Ti6NiCu (I4/mmm)
functional: r2SCAN meta-GGA
unit cell volume (Z = 2): 247.0 Å³

titanium indium nitride Ti2InN (#194)
functional: DFT (PBEsol)
unit cell volume (8 atoms): 112.0 Å³

tetragonal hafnium oxide
functional: vdW-DF3-opt1
unit cell volume (Z = 2): 65.67 Å³
volume per atom: 10.95 Å³

Zr2CoPtSi2 (C2/m)
functional: DFT (PBEsol)
volume of the conventional unit cell: 183.3 Å³
number of formula units Z: 2

Ta-Nb-Au compound Ta2NbAu (#123)
functional: TM
unit-cell volume: 70.24 Å³
number of formula units Z: 1

zirconium niobium chromium nitride ZrNbCrN3 (#44)
functional: DFT (PBEsol)
volume of the conventional unit cell: 124.1 Å³
number of formula units Z: 2

defect chalcopyrite manganese gallium selenide
functional: r2SCAN meta-GGA
unit cell volume (Z = 2): 352.5 Å³
volume per atom: 25.18 Å³

CuZrGeTe3 (#160)
functional: r2SCAN+rVV10
cell volume V (hexagonal axes): 470.2 Å³
number of atoms in the cell: 18

Y-Sc compound YSc8 (#139)
functional: r2SCAN meta-GGA
volume of the unit cell (18 atoms): 476.3 Å³

calcium magnesium aluminum selenide CaMg2Al2Se6 (#1)
functional: B3PW91
conventional cell volume (Z = 1): 312.5 Å³
volume per atom: 28.41 Å³

scheelite strontium tungstate
functional: PET-OMAD-S (machine-learned potential)
unit cell volume: 346.1 Å³
number of atoms in the cell: 24
volume per atom: 14.42 Å³

Li3CoB3O7 (#2)
functional: PBE+U
unit cell volume (Z = 2): 275.0 Å³

KNaMoO2F4 (#129)
functional: HSE06 hybrid DFT
unit cell volume (Z = 2): 301.8 Å³

AlGaB2As4 (#111)
functional: MACE-MPA-0 (machine-learned potential)
unit cell volume: 148.4 Å³
number of formula units Z: 1

cobalt gallium oxide CoGa5O9 (#2)
functional: r2SCAN meta-GGA
unit cell volume (30 atoms): 307.2 Å³

manganese vanadium oxide MnVO3 (#161)
functional: DFT (PBEsol)
unit cell volume (hexagonal axes, Z = 6): 302.5 Å³

In-Cu-Sn compound InCu4Sn (#216)
functional: HSEsol
volume of the unit cell (24 atoms): 355.1 Å³
volume per atom: 14.80 Å³

Ca2TaMoO6 (P21/m)
functional: r2SCAN+U+rVV10
cell volume (Z = 2): 243.2 Å³

NbS2 (niobium disulfide) (#8)
functional: rVV10
conventional cell volume: 120.1 Å³
number of atoms in the cell: 6
volume per atom: 20.02 Å³

SnGeO4 (#65)
functional: DFT (PBE)
unit-cell volume: 133.9 Å³
number of formula units Z: 2

CsKTi4V6O24 (#148)
functional: r2SCAN+U
cell volume V (hexagonal axes, 108 atoms): 1628 Å³

ordered Mg0.5Hg0.5Te (#160)
functional: r2SCAN meta-GGA
unit cell volume (hexagonal axes): 414.4 Å³
number of atoms in the cell: 12
volume per atom: 34.53 Å³

sodium nickel ruthenium oxide Na3Ni2RuO6 (#12)
functional: r2SCAN+U
volume of the conventional unit cell (24 atoms): 251.8 Å³

vanadium titanium oxide V2Ti2O7 (#12)
functional: PET-OMat-S (machine-learned potential)
unit cell volume: 279.9 Å³
number of atoms in the cell: 22